According to r²SCAN, K3NaPt2O6 [No. 12] has a theoretical minimum direct band gap of 1.93 eV and a theoretical fundamental gap including spin–orbit effects of 1.78 eV. At the r²SCAN+rVV10 level, Tl2TeI6 [No. 14] shows a root-mean-square displacement of Tl along one axis at 0 K of 0.053 angstrom, a root-mean-square displacement of Te along one axis at 0 K of 0.042 angstrom and a root-mean-square displacement of I along one axis at 0 K of 0.051 angstrom. According to r²SCAN+rVV10, the Al2O3(100) (β-gallia type)–Cd(0001) interface (remark: this method failed a lab check: a work of adhesion's change between two substrates) has an ideal work of separation of 0.41 J m⁻², a work of adhesion (lesser of the work of separation and twice the metal surface energy) of 0.41 J m⁻² and a contact angle θ of 97 °. At the r²SCAN level, Pd3InSn2 [P21/m] shows an optical dielectric constant (real part, 633 nm) of -4.8 and an imaginary part of the dielectric constant at a wavelength of 633 nm of 14. At the r²SCAN level, Zr2TiZnN [No. 123] shows an elastic tensor component C11 of 293 GPa, an elastic tensor component C12 of 64.2 GPa, an elastic tensor component C13 of 86.3 GPa, an elastic tensor component C33 of 326 GPa, an elastic tensor component C44 of 78.4 GPa and an elastic tensor component C66 of 55.3 GPa. According to r²SCAN+rVV10, H_O in Rb3WO3F3 [No. 146] (on 1 of 9 sublattice sites) has a M_tot per cell of 1 μB. At the r²SCAN level, an amorphous SiO2/HfO2 gate stack with 50% Ge–50% Sn oxide dipole layer (remark: a learned potential made the glass) shows a threshold voltage shift of -0.096 V, a change in thickness on adding the layer of 2.75 angstrom and an energy per cation relative to the crystalline oxide of 0.596 eV. According to r²SCAN, the (102) surface of HoBi2O4Br [P4/mmm] (ending in O over O and Bi) has an E_surf of 0.59 J m⁻². At the r²SCAN level, CuGaAl4Se8 [No. 111] shows a cell volume per atom of 23.8 A^3/atom. According to r²SCAN+U and HSE06, SnVO(PO4) [No. 2] has a high-frequency dielectric constant ε_∞ of 4.19, an ionic dielectric constant of 17.7, a RI of 2.05, a birefringence Δn of 0.112, a sub-gap reflectivity R of 0.118 and an optical polarizability of 12.5 Å³ per formula unit. At the r²SCAN with spin–orbit coupling level, Co4Ni4Ir [No. 139] shows a Co orbital moment for magnetization along the c axis of 0.077 μB and a m_orb(Co) for M ∥ a of 0.074 μB. At the HSE06 level, BaIrPbO6 [No. 149] (remark: doubtful: it includes the strain energy of another functional's geometry) shows a ΔH_f of -1.20 eV atom⁻¹. According to r²SCAN, Li5ScSn6 [No. 10] has a reflectance (λ = 450 nm) of 65 %, a reflectance (λ = 550 nm) of 68 %, a reflectance (λ = 633 nm) of 69 % and a reflectance (λ = 650 nm) of 70 %. At the HSE06 level, Ba3SrRh4Co4Sn8 [No. 107] shows an average DOS within approximately ±0.4 eV of the Fermi level of 0.544 states/eV per atom and an alloy formation enthalpy from the P4/nmm parent compounds BaRhCoSn2 and SrRhCoSn2 of 1.255 meV per atom. At the r²SCAN+rVV10 level, C12H36Cl3CrO6S6 [No. 148] shows a μ_0M_s of 0.053 T. According to r²SCAN+rVV10, Ti2GaN(0001)/OsAs2(010) (remark: this method failed a lab check: work of separation) has an ideal work of separation of 4.49 J m⁻². At the r²SCAN+rVV10 level, C12H32Br2CuO10 [No. 2] shows an electric field gradient (EFG) V_zz at copper nuclei of -6.13 ×10²¹ V/m², a Cu quadrupolar asymmetry parameter η_Q of 0.26, a size of the Cu NMR quadrupolar coupling C_Q of 32.6 MHz, a max. NQR freq. (Cu) of 16.5 MHz, an electric field gradient (EFG) V_zz at bromine nuclei of 28.4 ×10²¹ V/m² and a Br quadrupolar asymmetry parameter η_Q of 0.31. According to r²SCAN with spin–orbit coupling, electrons in ZnO [P3m1] has a Seebeck coefficient S at room temperature and doping concentration 1e+18 cm⁻³ of -282 μV/K, a Seebeck coefficient S at room temperature and doping concentration 1e+19 cm⁻³ of -113 μV/K and a Seebeck coefficient S at room temperature and doping concentration 1e+20 cm⁻³ of -33 μV/K. According to r²SCAN+rVV10, melt-quenched amorphous As26Ge34Te40 (remark: a learned potential made the glass; this method failed its lab check; its conductivities tend to be low) has a k_AF (T = 100 K) of 0.137 W/m-K, a k_AF (T = 150 K) of 0.144 W/m-K, a k_AF (T = 200 K) of 0.147 W/m-K, a k_AF (T = 250 K) of 0.149 W/m-K, a k_AF (T = 400 K) of 0.150 W/m-K and a k_AF (T = 500 K) of 0.151 W/m-K. According to r²SCAN with HSE06 band edges, N_S in Sr2P2S6 [No. 14] (at (0.09, 0.2, 0.94), Wyckoff 4e, for the growth condition that minimizes the defect's E_f) has a ΔE_f(q = +1) with the Fermi energy at the VBM of 1.87 eV, a ΔE_f(q = 0) with the Fermi energy at the VBM of 2.52 eV and a ΔE_f(q = -1) with the Fermi energy at the VBM of 3.79 eV. According to r²SCAN, VFe6Al5 [No. 10] has an elastic tensor component C11 of 263 GPa, an elastic tensor component C12 of 75.2 GPa, an elastic tensor component C13 of 3.6 GPa, an elastic tensor component C22 of 229 GPa, an elastic tensor component C23 of 67.5 GPa and an elastic tensor component C33 of 254 GPa. According to r²SCAN+rVV10, monoclinic HfO2(11-1)/Ta(100) (remark: this method missed its lab check) has a zero-frequency relative permittivity of the film in the normal direction of 16.8. According to r²SCAN, ZnZrNb2O8 [No. 3] (temperature: 300 K) has a κ_ph of 3.3 W/m-K, an isotopically pure κ_ph of 3.3 W/m-K, a lattice thermal conductivity at a grain size of 100 nm of 2.7 W/m-K, a phonon thermal diffusivity D_ph of 1.2 mm²/s, a C_V per unit volume of 2.71 MJ/(m³ K) and a heat-capacity-weighted relative anharmonic linewidth (% of phonon frequency) of 3.1. According to r²SCAN, Sc2Mg2Ni [No. 139] has an interband part of Im ε(ω) at a photon energy of 0.5 eV of 57, an interband part of Im ε(ω) at a photon energy of 0.75 eV of 42, an interband part of Im ε(ω) at a photon energy of 1 eV of 28, an interband part of Im ε(ω) at a photon energy of 1.25 eV of 29, an interband part of Im ε(ω) at a photon energy of 1.5 eV of 24 and an interband part of Im ε(ω) at a photon energy of 2 eV of 17. According to r²SCAN, the (30-1) surface of Cu2MgSiSe2S2 [C2] (ending in CuSeS over MgSi, from the bulk band edges) has a valence band maximum below the vacuum level of 5.46 eV. According to r²SCAN+U, spinel LiFeCr4O8 has a c_V(298 K) of 0.622 kJ/(kg K). At the r²SCAN level, Sr2Ca3Pd2 [No. 12] shows a number of 4d electrons per palladium atom in filled states of 9.7 and a palladium 4d band centre (filled states only, Fermi level at zero) of -2.88 eV. At the r²SCAN level, TiVAl2 [No. 139] shows a size of the V NMR quadrupolar coupling C_Q of 1.81 MHz, a max. NQR freq. (V) of 0.388 MHz, an electric field gradient (EFG) V_zz at aluminum nuclei of -2.20 ×10²¹ V/m², an Al quadrupolar asymmetry parameter η_Q of 0.00, a size of the Al NMR quadrupolar coupling C_Q of 7.81 MHz and a max. NQR freq. (Al) of 2.34 MHz. According to r²SCAN+rVV10, Ce(SO4)2·4H2O [Fddd] has an effective density of states for holes at room temperature of 1.6e+21 cm⁻³ and a VB1–VB2 splitting of 0.00 eV. According to r²SCAN, a neutral Co vacancy in Co2Ta9S6 [P-62m] (Co-rich) has a defect formation enthalpy ΔH_f of 1.63 eV. According to r²SCAN, NiIr3Ga4 [No. 139] has a g(E_F) of 0.28 per eV per atom. According to r²SCAN+rVV10, 2H-MoSeS has a hydrostatic pressure coefficient of the energy gap of -85.9 meV/GPa, a theoretical volume deformation potential of the band gap a_V of 3.53 eV, a theoretical a_V (lowest direct gap) of -0.77 eV and a modulus of hydrostatic compression of 41.1 GPa.